First-principles data

orthorhombic Ta4Mo3Rh (Pmmm) / r2SCAN / G-modulus: 96.8 GPa / Young modulus: 257 GPa / Poisson coefficient: 0.33 / crystal density: 14.1 g/cm^3 / bulk modulus −V(∂P/∂V): 245 GPa / universal elastic anisotropy (A_U): 0.30
orthorhombic VFeAl12 (Amm2) / r2SCAN / G-modulus: 66.2 GPa / Young modulus: 164 GPa / Poisson coefficient: 0.24 / crystal density: 3.31 g/cm^3 / bulk modulus −V(∂P/∂V): 105 GPa / universal elastic anisotropy (A_U): 0.23
trigonal BiSb2Se3 (P-3m1) / r²SCAN+rVV10 / G-modulus: 21 GPa / Young modulus: 52 GPa
monoclinic Ca8AgIn2 (C2/m) / r2SCAN / G-modulus: 15.3 GPa / Young modulus: 38.4 GPa / Poisson coefficient: 0.26 / crystal density: 3.01 g/cm^3 / bulk modulus −V(∂P/∂V): 25.6 GPa / universal elastic anisotropy (A_U): 0.80